| formula | symmetry | case | method | remark | result |
|---|---|---|---|---|---|
| TiSi4C5 | R3m, rhombohedral | - | mBJ | - | theoretical band gap 1.50 eV |
| CaLaON | P4/mmm, tetragonal | - | HSE06+SOC | - | undoped conductivity over relaxation time (a, 600 K) 0.00094 ×10¹⁸ per Ω m s; undoped conductivity over relaxation time (a, 900 K) 0.033 ×10¹⁸ per Ω m s; undoped conductivity over relaxation time (c, 600 K) 0.00015 ×10¹⁸ per Ω m s; undoped conductivity over relaxation time (c, 900 K) 0.0054 ×10¹⁸ per Ω m s |
| Tl2CuCl2F2 | Cmce, orthorhombic | - | r2SCAN+rVV10 | - | distance to the next valence band of its spin 0.00 eV |
| HgIn2TeSe3 | Cm, monoclinic | - | DFT-PBEsol | doubtful | hole mass (harmonic mean over directions) 0.156 m_e |
| InGaCrF6 | C2, monoclinic | - | r2SCAN+U | - | elastic constant (C46) -3.0 GPa |
| Zn(AsF6)F | Imma | - | DFT-r2SCAN | - | elastic constant (C11) 88.6 GPa; elastic constant (C12) 20.0 GPa; elastic constant (C13) 9.9 GPa; elastic constant (C22) 63.8 GPa; elastic constant (C23) 14.3 GPa; elastic constant (C33) 9.5 GPa |
| vanadium(II) selenide | P6_3/mmc, hexagonal | under uniaxial strain of +2% in the [0001] direction, other dimensions fixed | DFT-PBEsol | not the ground state | density of states within about 0.2 eV of the Fermi level 0.977 states/eV per atom; mean Fermi velocity 2.278 10⁵ m/s; spin polarisation near the Fermi level 52.22 %; largest spin moment on one atom 1.911 μB; energy relative to the unstrained cell 2.990 meV/atom; uniaxial stress, positive in tension 2.845 GPa |
| amorphous Mg2Y2O5 on 4H-SiC | - | - | r2SCAN with hybrid band edges | a learned potential made the glass; this method failed a lab check: barrier for electrons | electron barrier 0.00600 eV |
| Sc2Si3 | Fdd2, orthorhombic | - | DFT-r2SCAN | - | interband ε2 (0.5 eV) 48; interband ε2 (0.75 eV) 59; interband ε2 (1 eV) 48; interband ε2 (1.25 eV) 37; interband ε2 (1.5 eV) 30; interband ε2 (2 eV) 25 |
| SrBiSe2F | P4/nmm, tetragonal | - | r2SCAN+SOC | - | r2SCAN gap with the coupling 0.37 eV |
| ordered HgSe0.375Te0.625 | P3m1, trigonal | - | DFT-PBEsol | - | volume 32.5 Å³ per atom |
| ordered Mg0.5Cd0.5O | I-42d, tetragonal | - | DFT-r2SCAN | without LO-TO splitting | top optical phonon 550 cm⁻¹ |
| La6As5Se | C2/m, monoclinic | - | r2SCAN+rVV10 | - | plasma frequency 2.83 eV; rms Fermi velocity 6.56 ×10⁵ m/s; resistivity times mean free path 40.6 ×10⁻¹⁶ Ω m²; lowest plasma frequency 2.73 eV; highest plasma frequency 2.92 eV; resistivity times mean free path along best axis 37.5 ×10⁻¹⁶ Ω m² |
| C8H9NO5S | P-1, triclinic | - | r2SCAN+rVV10 | - | electron mass (at 13° from the normal to the bc plane) 1.7 m_e; electron mass (at 9° from c) 3.6 m_e; electron mass (at 16° from b) 4.5 m_e |
| monoclinic hafnium(IV) oxide | - | fluorine incorporated on the oxygen sublattice complexed with strontium incorporated on the hafnium sublattice | DFT-r2SCAN | the host may rearrange around F_O–Sr_Hf(+1) | transition level above valence band (+1/-1) 0.23 eV |
| ZrNi4In | F-43m, cubic | - | DFT (LDA) | - | density of states within about 0.2 eV of the Fermi level 0.831 states/eV per atom |
| KCuCoSe3 | P2_1/m, monoclinic | - | DFT-r2SCAN | - | states at the Fermi level per eV per atom of its element (Cu 3d) 0.49; states at the Fermi level per eV per atom of its element (Co 3d) 0.78; states at the Fermi level per eV per atom of its element (Se 4p) 0.54 |
| ZrCo3B | Pm-3m, cubic | - | DFT-r2SCAN | - | energy of formation -0.28 eV per atom |
| Nb2C | P-3m1 | - | MACE-MPA-0 (machine-learned potential) | - | volume 14.1 Å³ per atom |
| SrPbLa2Ni2Ru2O12 | P1 | - | DFT-r2SCAN | - | largest atomic moment 1.61 μB; lead of parallel spins over the best other order -30 meV per magnetic atom |
| (100) antimonic oxide surface | C2/c, monoclinic | terminated by O over Sb | DFT-r2SCAN | - | theoretical gap at face 0.79 eV |
| Li5NbO5 | C2/c, monoclinic | 300 K | DFT-r2SCAN | - | median free path (heat carriers) 16 nm; median speed (heat carriers) 3.8 km/s; median lifetime (heat carriers) 4.0 ps |
| Cu2MgSiS4 | I-42m, tetragonal | 600 K | DFT-r2SCAN | - | median free path (heat carriers) 45 nm; median speed (heat carriers) 2.9 km/s; median lifetime (heat carriers) 14 ps |
| Fe7Pt | Cmmm, orthorhombic | - | WC | - | density of states within about 0.2 eV of the Fermi level 0.886 states/eV per atom; spin polarisation near the Fermi level 6.54 %; largest spin moment on one atom 2.674 μB |